{"formula": "GaCl2Br", "sg": "C2/m", "case": "at a pressure of 1.5 GPa", "xc": "HSE06+D3", "calculated smallest direct gap [eV]": 5.102}
{"formula": "NaDyS2", "sg": "R-3m", "xc": "DFT-HSE06", "remark": "4f levels left out", "calculated band gap [eV]": 3.20}
{"formula": "Zr2Pt2GaBi", "sg": "I-42d", "case": "Sb_Bi, defect formation energy minimized over growth conditions", "xc": "r²SCAN with HSE06 band edges", "formation energy with Fermi level in mid gap [eV]": -0.03}
{"formula": "Li4MnSiO6", "sg": "C2", "xc": "r²SCAN+U shifted to the HSE06 gap", "refractive index at 589 nm (perpendicular to the ab plane)": 1.93, "refractive index at 589 nm (along b)": 2.09, "refractive index at 589 nm (along a)": 2.10}
{"formula": "Ta2TiSiC4", "sg": "P3m1", "xc": "PBEsol+DMFT", "largest lasting moment of a d shell in the paramagnet [μB]": 0.101, "largest instantaneous moment of a d shell [μB]": 1.477, "mass enhancement of the quasiparticles": 1.044}
{"formula": "FeVSbO6", "sg": "P4_2nm", "xc": "r²SCAN+U+rVV10", "density [g/cm³]": 5.67, "energy above competing phases [meV/atom]": -6}
{"formula": "Li2Mg2P3O9N", "sg": "P2_13", "case": "S_O, 12b (0.01, 0.89, 0.21), μi set by the competing phases the host would decompose into", "xc": "r²SCAN with HSE06 band edges", "remark": "further charges may be stable", "formation energy with Fermi level at valence band top (charge +1) [eV]": -0.87, "formation energy with Fermi level at valence band top (charge 0) [eV]": 0.77}
{"formula": "LiTiRhGe", "sg": "F-43m", "xc": "PBEsol on HSE06 bands+SOC", "hole mobility at 300 K (mean over directions) [cm²/(V s)]": 23.82}
{"formula": "Zr2Rh4Zn3", "sg": "C2/m", "xc": "DFT-r2SCAN", "colour CIELAB (L*)": 77, "colour CIELAB (a*)": 1, "colour CIELAB (b*)": 4, "colour CIELAB (C*)": 4}
{"formula": "La2HfO5", "sg": "Cmcm", "xc": "DFT-r2SCAN", "elastic constant (C11) [GPa]": 185, "elastic constant (C12) [GPa]": 110, "elastic constant (C13) [GPa]": 68.9, "elastic constant (C22) [GPa]": 247, "elastic constant (C23) [GPa]": 91.6, "elastic constant (C33) [GPa]": 209}
{"formula": "La2ScZn3Ga4", "sg": "P-4m2", "xc": "DFT-r2SCAN", "shear modulus [GPa]": 43.2, "Young's modulus [GPa]": 109, "Poisson ratio": 0.26, "density [g/cm³]": 6.41, "hydrostatic bulk modulus [GPa]": 74.6, "universal anisotropy index": 0.16}
{"formula": "CsCl-type TaW", "xc": "DFT-r2SCAN", "density [g/cm³]": 18.03, "energy above competing phases [meV/atom]": 9, "cohesive energy [eV/atom]": 8.06, "states at Fermi level [per eV per atom]": 0.78}
{"formula": "Rb4Zr6BCl18", "sg": "C2/m", "xc": "DFT-HSE06", "sizes of the largest moments within atomic spheres (Zr) [μB]": 0.10}
{"formula": "Ba2SrAs4", "sg": "Fdd2", "case": "V_Ba, defect formation energy minimized over growth conditions", "xc": "r²SCAN+rVV10 with HSE06 band edges", "remark": "further charges may be stable", "formation energy with Fermi level in mid gap [eV]": 2.03}
{"formula": "Zr2CrIn", "sg": "P4/mmm", "xc": "DFT-r2SCAN", "mean interband ε2 from 800 to 2500 nm": 23}
{"formula": "Ga4GeSb2Te", "sg": "I-42m", "xc": "HSE06+D3", "calculated least direct gap [eV]": 1.07, "calculated band gap with spin-orbit coupling [eV]": 0.74, "density [g/cm³]": 5.63, "energy above competing phases [meV/atom]": 7}
{"formula": "NiVO4", "sg": "C2/m", "xc": "r²SCAN+U", "net magnetic moment [μB/atom]": 0.00}
{"formula": "MnAuO3", "sg": "P2_1/m", "xc": "r²SCAN+U", "bulk modulus [GPa]": 86}
{"formula": "KBa4Sb3O", "sg": "I4/mcm", "xc": "HSE06+SOC", "undoped Seebeck coefficient (a, 900 K) [μV/K]": -695, "undoped Seebeck coefficient (c, 900 K) [μV/K]": -501}
{"formula": "cubic LaMg2(111)/hexagonal Ti(0001)", "xc": "r²SCAN+rVV10", "work of separation [J/m²]": 2.65, "shortest distance across [Å]": 2.73, "contact potential [eV]": -1.57}
{"formula": "Ra2AmIrO6", "sg": "Fm-3m", "xc": "DFT-r2SCAN", "mean Bader basin volume (Ra) [Å³]": 25.1, "mean Bader basin volume (Am) [Å³]": 15.8, "mean Bader basin volume (Ir) [Å³]": 11.6, "mean Bader basin volume (O) [Å³]": 12.7}
{"formula": "Ni2ScTaO6", "sg": "R3", "xc": "r²SCAN+U shifted to the HSE06 gap", "onset of direct absorption at 1 per μm [eV]": 4.93, "calculated onset above band gap [eV]": 0.24, "onset of direct absorption at 10 per μm [eV]": 5.18, "direct absorption at 589 nm [per μm]": 0.00, "efficiency of an ideal solar cell 0.5 μm thick by direct absorption [%]": 0.0}
{"formula": "C14H10CdN12S2", "sg": "P2_1/c", "xc": "r²SCAN+rVV10", "shear modulus [GPa]": 7.0, "Young's modulus [GPa]": 18.5, "Poisson ratio": 0.32, "density [g/cm³]": 1.96, "hydrostatic bulk modulus [GPa]": 13.7, "universal anisotropy index": 6.3}
{"formula": "orthorhombic CaZrO3(010) grown on cubic SrO(100)", "xc": "r²SCAN+rVV10 with HSE06 band edges", "valence offset (film less substrate) [eV]": -0.04, "conduction offset (film less substrate) [eV]": 0.82}